First-principles data

r²SCAN gives CoB(010) [Cmcm, No. 63] (no spin) a work function of 5.12 eV. PBE+U predicts that an ultrathin sheet of InCr3O4Cl4 [Fmm2, No. 42] (2 layers) has a net magnetization of 0.75 μB per atom. SevenNet-l3i5+D3(BJ) (machine-learned potential) predicts that an ultrathin sheet of Sb2SeTe2 (two layers, parallel, Te over Te) has a bilayer binding energy of 0.443 J/m^2. PBE predicts that zinc-blende BeS [F-43m, No. 216] has a cell volume per atom of 14.5 A^3/atom. r2SCAN+rVV10 predicts that PbGeF6 [R-3m, No. 166] has an E_form of -2.73 eV/atom. r²SCAN predicts that NbPt2 [Immm, No. 71] has a net magnetization of 0.00 μB per atom. r²SCAN gives V2(BO3)(CO3) [R32, No. 155] an E_form of -2.24 eV/atom. PBEsol predicts that WVC2 [R3m, No. 160] has a compression modulus of 241 GPa. r²SCAN gives Ce3PaSc2 [I4_1/amd, No. 141] a maximum local magnetic moment of 0.76 μB, a magnetisation μ0M of 0.00 T, a Fermi-level spin polarization magnitude of 0.0 % and an energy advantage of parallel spin alignment over the best alternative arrangement of -4 meV per magnetic atom. r²SCAN gives Dy3CuGeS7 [P6_3, No. 173] (remark: 4f moments left out) a net magnetization of 0.00 μB per atom. r²SCAN predicts that ThNiSi2 [Cmcm, No. 63] has an E_form of -0.86 eV/atom. r²SCAN gives La3Ir2PtZn3 [P-62m, No. 189] a net magnetization of 0.00 μB per atom.